Crystal & Space group & System & Theory & Remark & Result \\
\hline
Mg$_{3}$Ni$_{3}$MnO$_{8}$ & R$\bar{3}$m & - & HSE06 & - & calculated least direct gap 3.84 eV; density 4.95 g/cm³; energy above competing phases 5 meV/atom \\
Sc$_{2}$CoIr$_{3}$Si$_{4}$ & P$\bar{4}$m2 & - & r2SCAN & - & field gradient Vzz (Sc) 2.10 ×10²¹ V/m²; field gradient's asymmetry (Sc) 0.09; quadrupole coupling size (Sc) 11.1 MHz; highest NQR line (Sc) 2.39 MHz; field gradient Vzz (Co) -1.69 ×10²¹ V/m²; field gradient's asymmetry (Co) 0.00 \\
potassium stannate (K$_{2}$SnO$_{3}$) & Pnma & - & r2SCAN+rVV10 & - & hole self-trapping energy 0.78 eV; depth of the self-trapped hole's level 1.81 eV \\
La2FeTe & R-3m & - & HSE06 & - & lowest optical phonon at the zone centre (negative if imaginary) 73.00 cm⁻¹ \\
NbFeCoSi & F$\bar{4}$3m & - & RPA@PBEsol & doubtful: it includes the strain energy of another functional's geometry & formation energy -0.32 eV/atom \\
Ca2VO4Cl & Pbcm & at 600 K & r2SCAN & - & lattice thermal conductivity within one 100 nm grain (a) 1.1 W/(m K); lattice thermal conductivity within one 100 nm grain (b) 1.7 W/(m K); lattice thermal conductivity within one 100 nm grain (c) 1.2 W/(m K) \\
Sr$_{3}$Ca & I4/mmm & - & r2SCAN & - & site moments (Ca) 0.06 μB \\
TaV$_{2}$Ni$_{6}$Mg$_{3}$ & Cmmm & - & PET-OMat-S (machine-learned potential) & - & lowest optical phonon at the zone centre (negative if imaginary) 99.60 cm⁻¹ \\
Sr5BaO6 & C2/m & - & rigid-ion Morse (force field) & - & lowest optical phonon at the zone centre (negative if imaginary) 100.7 cm⁻¹ \\
Ho$_{4}$Ni$_{2}$InGe$_{4}$ & C2/m & - & r2SCAN & - & reflectance (450 nm) 47 %; reflectance (550 nm) 50 %; reflectance (633 nm) 51 %; reflectance (650 nm) 51 % \\
TiMoAl6 & P4/mmm & interstitial Br & r2SCAN & - & volume that one added Br atom takes up 38.2 Å³; change of the cell's net moment with one Br atom added 0.00 μB \\
ZnSnSb$_{2}$(110) grown on SrCuAs(10$\bar{1}$0) & - & - & r2SCAN+rVV10 & - & work of separation 0.825 J/m²; shortest distance across 2.45 Å; interface dipole 0.915 eV \\
Fe5Ni4Cu & P-1 & - & r2SCAN & - & plasma frequency 5.78 eV; rms Fermi velocity 4.85 ×10⁵ m/s; resistivity times mean free path 11.2 ×10⁻¹⁶ Ω m²; lowest plasma frequency 5.57 eV; highest plasma frequency 5.93 eV; resistivity times mean free path along best axis 10.5 ×10⁻¹⁶ Ω m² \\
Ba$_{3}$SbP & Cmmm & - & r2SCAN+rVV10 & - & energy above hull 86 meV/atom; cohesive energy 3.80 eV/atom; density 4.53 g/cm³; formation energy with spin-orbit coupling -1.196 eV/atom \\
CaRh2Zn2B & P4/mmm & - & PBEsol & - & phonon-limited resistivity at 300 K 22.6 μΩ cm \\
Fr$_{2}$ThSe$_{3}$ & C2/m & - & r2SCAN+rVV10 & - & mean Bader charge (Fr) 0.78 e; mean Bader charge (Th) 2.25 e; mean Bader charge (Se) -1.27 e \\
LaAuGaAl$_{2}$ & Imm2 & - & r2SCAN & - & width of hyperbolic range 0.00 eV; mean interband ε2 from 800 to 2500 nm 37 \\
HfRhP & P2$_{1}$/m & - & r2SCAN & - & states at the Fermi level per eV per atom of its element (Hf 5d) 0.38; states at the Fermi level per eV per atom of its element (Rh 4d) 0.23; states at the Fermi level per eV per atom of its element (P 3p) 0.071 \\
YB & Cmcm & - & r2SCAN+rVV10 & - & elastic constant (C11) 161 GPa; elastic constant (C12) 46.8 GPa; elastic constant (C13) 1.5 GPa; elastic constant (C22) 105 GPa; elastic constant (C23) 19.0 GPa; elastic constant (C33) 270 GPa \\
PdGa$_{5}$/Si(111) Schottky contact & - & - & r2SCAN & - & interface energy 0.41 J/m² \\
Y$_{5}$SbS$_{4}$ & Immm & - & r2SCAN & - & states at Fermi level with spin-orbit coupling 0.43 per eV per atom \\
Sr$_{2}$Sn$_{2}$Bi & P4/mbm & - & r2SCAN+rVV10 & - & plasma frequency 3.39 eV; rms Fermi velocity 7.48 ×10⁵ m/s; resistivity times mean free path 33.0 ×10⁻¹⁶ Ω m²; lowest plasma frequency 3.21 eV; highest plasma frequency 3.73 eV; resistivity times mean free path along best axis 23.9 ×10⁻¹⁶ Ω m² \\
ZrZnGa & P63/mmc & - & r2SCAN & - & mean Bader basin volume (Zr) 15.6 Å³; mean Bader basin volume (Zn) 16.4 Å³; mean Bader basin volume (Ga) 19.2 Å³ \\
sodium strontium orthoborate (NaSrBO$_{3}$) & P2$_{1}$/c & - & r2SCAN & - & mean phonon frequency (Na) 231 cm-1; mean phonon frequency (Sr) 130 cm-1; mean phonon frequency (B) 909 cm-1; mean phonon frequency (O) 445 cm-1 \\
NiAlSb & F-43m & - & PBEsol & - & lowest optical phonon at the zone centre (negative if imaginary) 204.0 cm⁻¹ \\
ScV3O9 & C2/c & - & r2SCAN & - & electron Frohlich coupling 3.27; electron polaron binding 268 meV; electron polaron mass 3.7 m_e; mean longitudinal polar phonon 78 meV \\
Ta$_{4}$CuGa & I422 & - & r2SCAN & - & lowest optical phonon at the zone centre (negative if imaginary) 81.63 cm⁻¹ \\
copper monoselenide (CuSe) & P6$_{3}$mc & (10$\bar{1}$0) surface plane & r2SCAN & - & surface energy 0.40 J/m2 \\
Cs$_{2}$Al$_{2}$Si$_{3}$O$_{10}$ & Fdd2 & - & r2SCAN shifted to the HSE06 gap & - & refractive index at 589 nm (along a) 1.55; refractive index at 589 nm (along b) 1.56; refractive index at 589 nm (along c) 1.56 \\
pyrochlore yttrium pyrogermanate & Fd$\bar{3}$m & T = 300 K & r2SCAN & - & frequency below which heat is carried in 100 nm grains (50%) 105 cm-1; frequency below which heat is carried in 100 nm grains (90%) 331 cm-1 \\
Ca$_{2}$AgBi & Fm$\bar{3}$m & - & r2SCAN+rVV10 & - & bulk modulus 42 GPa \\
monoclinic Cs3RbK2H6 & C2/m & - & HSE06 & - & calculated band gap 3.45 eV \\